DFT results

Q: What does DFT (PBEsol) give for ordered Cd0.8Mg0.2S0.8Se0.2 in No. 160 (biaxially strained by +2.4% in the (11-20) plane, cell otherwise fixed)?
A: The elastic strain energy is 11.19 meV per atom and the direction-averaged in-plane stress σip (positive for tension) is 2.857 GPa.